Calculated properties

AsSb₂Te₄ (R3̄m, no. 166) by r2SCAN+rVV10 => cell volume V (hexagonal axes, 21 atoms) 636.4 Å³
AlB2-type TaB2 (P6/mmm) by SCAN => volume of the unit cell (Z = 1) 27.02 Å³
Mg₄S₂SeTe (P3m1, no. 156) by PET-MAD-S 1.6 (machine-learned potential) => unit cell volume 417.3 Å³, number of formula units Z 2, volume per atom 26.08 Å³
RhSrKH₆ (F4̄3m, no. 216) by r2SCAN => unit-cell volume (Z = 4) 462.2 Å³